formula  space group  case  method  remark  substitution energy E$_{sub}$ [eV]
Nb$_2$Mn$_3$Pt  R$\bar{3}$m, #166  Au at the Pt position, 1 out of 4  r²SCAN+SOC  doubtful: it includes the strain energy of another functional's geometry  1.38
AlB2-type YB$_2$  P6/mmm, #191  O at the B position, 1 out of 16  r2SCAN  -  -2.15
Ba2TiTaO6  Fm-3m  Hf substituting for Ta, 1 in 4  r²SCAN+rVV10  -  -1.98
Sn$_2$OF$_5$  C2/m, #12  N at the O position, 1 out of 4  r²SCAN+rVV10  doubtful: it includes the strain energy of another functional's geometry  4.55
As$_8$Se$_3$  R$\bar{3}$m, #166  S at the Se position (6-fold site), 1 out of 12  MS-B86bl  doubtful: it includes the strain energy of another functional's geometry  0.12
SrRuIrSi2  I-4m2  Pt substituting for Ru, 1 in 5  OFR2  doubtful: it includes the strain energy of another functional's geometry  -0.60
Ta$_3$Co  Pm$\bar{3}$n, #223  Ti at the Ta position, 1 out of 24  PBEsol  -  -0.28
B$_2$PSb  R3m, #160  As at the P position (site 2 of 2), 1 out of 18  SOGGA  doubtful: it includes the strain energy of another functional's geometry  0.41
YTaGe  I4/mmm, #139  Hf at the Ta position, 1 out of 10  MACE-MPA-0 (machine-learned potential)  -  -0.35
LaPd$_2$Al$_4$Si  P4/nmm, #129  Ga at the Si position, 1 out of 4  PET-OMAD-S (machine-learned potential)  -  0.34
MgHf$_2$C  R3m, #160  B at the C position, 1 out of 7  PET-OMAD-S (machine-learned potential)  -  1.16
Nb$_6$CN$_5$  P$\bar{6}$m2, #187  P at the N position (site 2 of 3), 1 out of 20  SevenNet-l3i5 (machine-learned potential)  -  2.37
La$_4$Zn$_3$Si$_5$  P$\bar{6}$m2, #187  Ag at the Zn position (site 1 of 2), 1 out of 9  HSE06  doubtful  0.44
cubic BaSi$_2$  -  Te at the Si position, 1 out of 16  vdW-DF3-opt1  -  0.05
chalcopyrite MgSiP$_2$  -  Sr at the Mg position, 1 out of 10  PBEsol  -  0.00
SnPtS$_2$Te$_2$  P3m1, #156  Cl at the S position (site 1 of 2), 1 out of 8  vdW-DF3-opt1  doubtful: it includes the strain energy of another functional's geometry  -0.58